First-principles data

zinc indium gallium selenide ZnInGaSe₄ (I4̄, tetragonal) / r2SCAN and r2SCAN+rVV10 (remark: signs depend on the cell's orientation) / lattice contribution to the linear electro-optic coefficient r63: -0.85 pm/V / lattice contribution to the linear electro-optic coefficient r41: -0.05 pm/V / lattice contribution to the linear electro-optic coefficient r51: 0.11 pm/V / lattice contribution to the linear electro-optic coefficient r13: -0.02 pm/V
strontium cerium iron oxide Sr₃CeFe₂O₉ (P3̄m1, trigonal) / hybrid DFT (HSE06) / calculated single-spin-channel band gap: 2.88 eV
calcium zirconium vanadium oxide CaZrV₂O₈ (I4̄m2, tetragonal) / DFT (r2SCAN) / powder SHG coefficient: 2.99 pm/V / maximum SHG coefficient d for parallel pump and harmonic polarizations: 4.09 pm/V / Miller's rule coefficient Δ: 0.077 pm/V
Cd3HgZn2Te6 (P3m1), at 0.5 GPa / DFT (PBEsol) / lowest zone-center optical phonon frequency (negative if imaginary): 16.84 cm^-1
ZrNi₄Au intermetallic (F4̄3m, cubic) / DFT (r2SCAN) / logarithmic derivative of the magnetic moment with respect to volume: 4.99 / hydrostatic bulk modulus: 200 GPa
LaMg₅Ag₄ intermetallic (P4/mmm, tetragonal) / DFT (r2SCAN) / lightness (L*): 89 / CIELAB red-green coordinate a*: 0.00 / colour coordinate b*: -3 / chroma C*: 3
ScTe3 (P21/m) / r2SCAN+rVV10 / unscreened free-carrier plasma energy ħω_p: 3.20 eV / minimum unscreened plasma energy over polarizations: 0.50 eV / lowest plasmon frequency: 17.13 eV / solar absorptance of an opaque sample: 56 % / daylight transmission at 10 nm thickness: 44 % / hyperbolic window width: 0.73 eV
gallium aluminum nitride GaAl₄N₅ (I4/m, tetragonal), external pressure of 8 GPa / PET-OMat-S+D3(BJ) (machine-learned potential) / mean κ_lat (T = 300 K): 35.90 W/m-K / κL perpendicular to c at room temperature: 33.53 W/m-K / lattice contribution to the c-axis thermal conductivity at room temperature: 40.64 W/m-K / average lattice thermal conductivity of the isotopically pure crystal at room temperature: 36.21 W/m-K
barium aluminum vanadium fluoride Ba₂AlV₂F₁₁ (P3₂, trigonal) / r2SCAN+U / energy separation to the next valence band of the same spin: 0.00 eV / depth of the opposite-spin valence-band top below the VBM: 0.27 eV
3R-MoS₂ (R3m, rhombohedral), Mo_S defect, Wyckoff position 3a at (0, 0, 0.25), chemical potentials most favourable to the defect / r2SCAN+rVV10 with HSE06 band edges / defect formation energy at mid-gap: 3.22 eV
yttrium nickel lithium silicide YNiLiSi₂ (I4̄m2, tetragonal) / optB86b-vdW / volume: 15.5 Å3/atom
platinum lead selenide Pt₃Pb₂Se₂ (Cmcm, orthorhombic) / DFT (r2SCAN) / 4p orbital population per Se atom (occupied states): 4.3 / DOS-weighted average of E − EF over occupied Se 4p states: -3.98 eV
C6H7NO3 (P21/m) / r2SCAN+rVV10 / mean net atomic charge of C from Bader analysis: 0.53 e / mean net atomic charge of H from Bader analysis: 0.08 e / mean net atomic charge of O from Bader analysis: -1.05 e / mean net atomic charge of N from Bader analysis: -0.58 e
lithium barium germanide LiBaGe₂ (Pnma, orthorhombic) / HSE06 with spin–orbit coupling / σaa/τ at zero doping and T = 300 K: 300 ×10¹⁸ per Ω m s / σaa/τ at zero doping and T = 600 K: 290 ×10¹⁸ per Ω m s / σaa/τ at zero doping and T = 900 K: 290 ×10¹⁸ per Ω m s / intrinsic b-axis conductivity per unit relaxation time (σb/τ) at room temperature: 260 ×10¹⁸ per Ω m s / intrinsic b-axis conductivity per unit relaxation time (σb/τ) at T = 600 K: 260 ×10¹⁸ per Ω m s / intrinsic b-axis conductivity per unit relaxation time (σb/τ) at T = 900 K: 260 ×10¹⁸ per Ω m s
silver bismuth plutonium selenide Ag₂BiPuSe₄ (P2/m, monoclinic) / DFT (r2SCAN) / shortest Ag–Se bond length: 2.87 Å / shortest Pu–Se bond length: 2.94 Å / shortest Bi–Se bond length: 2.95 Å
AlP (P42/mnm) / DFT (r2SCAN) / shear modulus: 34.9 GPa / elastic modulus: 91.6 GPa / Poisson ratio (ν): 0.31 / theoretical density: 2.24 g cm⁻³ / hydrostatic bulk modulus: 81.5 GPa / elastic anisotropy (universal index): 0.47; vs expt.: AlP (F-43m): bulk modulus 95 GPa; AlP (cubic, F-43m): density 2.4 g/cm³ (300 K)